DFT results

Ca1 Cs2 F2 H2 (I4/mmm, #139)
functional: r²SCAN shifted to the HSE06 gap
refractive index in the long-wavelength limit: 1.62
optical permittivity ε_opt: 2.63
refractive index at a wavelength of 589 nm: 1.65
birefringence in the long-wavelength limit: 0.005
refractive-index anisotropy at 589 nm: 0.007
Abbe number Vd: 29

Na2LiTlBr4 (Cmcm)
functional: r²SCAN+rVV10 shifted to the HSE06 gap
refractive index in the long-wavelength limit: 1.84
optical permittivity ε_opt: 3.40
refractive index at a wavelength of 589 nm: 1.89
birefringence in the long-wavelength limit: 0.021
refractive-index anisotropy at 589 nm: 0.022
Abbe number Vd: 25

rubidium beryllium plutonium chloride RbBe2PuCl8 (R-3, #148)
functional: r²SCAN+rVV10 shifted to the HSE06 gap
refractive index in the long-wavelength limit: 1.68
optical permittivity ε_opt: 2.83
refractive index at a wavelength of 589 nm: 1.70
birefringence in the long-wavelength limit: 0.013
refractive-index anisotropy at 589 nm: 0.015
Abbe number Vd: 55

CdCrF6 (R-3)
functional: r²SCAN+U shifted to the HSE06 gap
refractive index in the long-wavelength limit: 1.62
optical permittivity ε_opt: 2.62
refractive index at a wavelength of 589 nm: 1.64
birefringence in the long-wavelength limit: 0.010
refractive-index anisotropy at 589 nm: 0.012
Abbe number Vd: 30

At2 Ca1 (P-3m1, #164)
functional: r²SCAN+rVV10 shifted to the HSE06 gap
refractive index in the long-wavelength limit: 2.10
optical permittivity ε_opt: 4.42
refractive index at a wavelength of 589 nm: 2.19
birefringence in the long-wavelength limit: 0.009
refractive-index anisotropy at 589 nm: 0.013
Abbe number Vd: 17

C8H8Br4 (P21/c, #14)
functional: r²SCAN+rVV10 shifted to the HSE06 gap
refractive index in the long-wavelength limit: 1.83
optical permittivity ε_opt: 3.36
refractive index at a wavelength of 589 nm: 1.87
birefringence in the long-wavelength limit: 0.169
refractive-index anisotropy at 589 nm: 0.191
Abbe number Vd: 29

strontium gadolinium uranium oxide Sr2GdUO6 (Fm-3m, #225)
functional: r²SCAN+U shifted to the HSE06 gap
refractive index in the long-wavelength limit: 1.98
optical permittivity ε_opt: 3.90
refractive index at a wavelength of 589 nm: 2.02
Abbe number Vd: 31
threshold energy for direct absorption of 1 per micrometer: 4.99 eV
calculated blueshift of the absorption onset from the bandgap: 1.70 eV

C4H10CuN12 (P21/c, #14)
functional: r²SCAN+rVV10 shifted to the HSE06 gap
refractive index in the long-wavelength limit: 1.75
optical permittivity ε_opt: 3.06
refractive index at a wavelength of 589 nm: 1.78
birefringence in the long-wavelength limit: 0.241
refractive-index anisotropy at 589 nm: 0.253
Abbe number Vd: 35

thallium indium bromide TlIn3Br8 (C2/m, #12)
functional: r²SCAN+rVV10 shifted to the HSE06 gap
refractive index in the long-wavelength limit: 1.95
optical permittivity ε_opt: 3.78
refractive index at a wavelength of 589 nm: 2.02
birefringence in the long-wavelength limit: 0.070
refractive-index anisotropy at 589 nm: 0.082
Abbe number Vd: 16

lead oxide PbO (Aem2, #39)
functional: r²SCAN+rVV10 shifted to the HSE06 gap
refractive index in the long-wavelength limit: 2.56
optical permittivity ε_opt: 6.54
refractive index at a wavelength of 589 nm: 2.77
birefringence in the long-wavelength limit: 0.157
refractive-index anisotropy at 589 nm: 0.247
Abbe number Vd: 8.3
measured: PbO (litharge, P4/nmm): refractive index = 2.61 (average index, visible); PbO (phase not stated): size of the birefringence = 0.13

sodium osmium fluoride NaOsF8 (P4/nmm, #129)
functional: r²SCAN shifted to the HSE06 gap
refractive index in the long-wavelength limit: 1.75
optical permittivity ε_opt: 3.07
refractive index at a wavelength of 589 nm: 1.80
birefringence in the long-wavelength limit: 0.040
refractive-index anisotropy at 589 nm: 0.016
Abbe number Vd: 15

silver magnesium oxide Ag2MgO4 (I41/a, #88)
functional: r²SCAN shifted to the HSE06 gap
refractive index in the long-wavelength limit: 2.79
optical permittivity ε_opt: 7.76
refractive index at a wavelength of 589 nm: 3.17
birefringence in the long-wavelength limit: 0.329
refractive-index anisotropy at 589 nm: 0.384
threshold energy for direct absorption of 1 per micrometer: 2.57 eV

bismuth cadmium neptunium oxide BiCdNpO6 (P-31c, #163)
functional: r²SCAN shifted to the HSE06 gap with spin–orbit coupling
refractive index in the long-wavelength limit: 2.46
optical permittivity ε_opt: 6.07
refractive index at a wavelength of 589 nm: 2.60
birefringence in the long-wavelength limit: 0.043
refractive-index anisotropy at 589 nm: 0.061
threshold energy for direct absorption of 1 per micrometer: 1.86 eV

Ba1 In1 O6 Sb1 Sr1 (F-43m, #216)
functional: r²SCAN shifted to the HSE06 gap
refractive index in the long-wavelength limit: 1.94
optical permittivity ε_opt: 3.76
refractive index at a wavelength of 589 nm: 1.98
Abbe number Vd: 31
threshold energy for direct absorption of 1 per micrometer: 3.56 eV
calculated blueshift of the absorption onset from the bandgap: 0.67 eV

rubidium zirconium vanadium fluoride RbZrVF7 (Cmcm, #63)
functional: r²SCAN+U shifted to the HSE06 gap
refractive index in the long-wavelength limit: 1.54
optical permittivity ε_opt: 2.37
refractive index at a wavelength of 589 nm: 1.56
birefringence in the long-wavelength limit: 0.031
refractive-index anisotropy at 589 nm: 0.047
Abbe number Vd: 25

Li8IrO6 (R-3)
functional: r²SCAN shifted to the HSE06 gap
refractive index in the long-wavelength limit: 2.07
optical permittivity ε_opt: 4.27
refractive index at a wavelength of 589 nm: 1.82
birefringence in the long-wavelength limit: 0.198
refractive-index anisotropy at 589 nm: 0.784
threshold energy for direct absorption of 1 per micrometer: 1.62 eV

Ba2Fe2O5 (C2/c)
functional: r²SCAN+U shifted to the HSE06 gap
refractive index in the long-wavelength limit: 1.97
optical permittivity ε_opt: 3.89
refractive index at a wavelength of 589 nm: 2.03
birefringence in the long-wavelength limit: 0.096
refractive-index anisotropy at 589 nm: 0.106
Abbe number Vd: 23

LiZnN (F-43m)
functional: r²SCAN shifted to the HSE06 gap
refractive index in the long-wavelength limit: 2.37
optical permittivity ε_opt: 5.62
refractive index at a wavelength of 589 nm: 2.64
threshold energy for direct absorption of 1 per micrometer: 1.91 eV
calculated blueshift of the absorption onset from the bandgap: 0.01 eV
threshold energy for direct absorption of 10 per micrometer: 2.85 eV